DFT results

Calculations on orthorhombic PdCm₂O₄ [Cmce] with r²SCAN yield a formation energy per atom including spin-orbit coupling of -2.677 eV/atom and a D(E_F) with spin-orbit interaction of 0.48 per eV per atom.

With r²SCAN, we obtain for rhombohedral CmAuAl₄Ge₂ [R3̄m] a formation energy per atom including spin-orbit coupling of -0.495 eV/atom and a D(E_F) with spin-orbit interaction of 0.19 per eV per atom.